Calculated properties

Pd14NiMn (P4/mmm, #123) / r2SCAN / E above hull: 12 meV atom⁻¹ / cohesive energy: 4.17 eV/atom / density of states at the Fermi energy: 1.05 per eV per atom / band-structure Sommerfeld coefficient γ_band: 39.8 mJ/(mol K²) / D_calc: 11.33 g/cm³